Co₃Ni₄ [I4/mmm] was studied in DFT-r2SCAN, where its unit cell volume (14 atoms) equals 148.3 Å³.

Within DFT-PBE, millerite-type nickel selenide is found to have a cell volume (hexagonal axes) of 290.3 Å³ and a number of atoms in the cell of 18.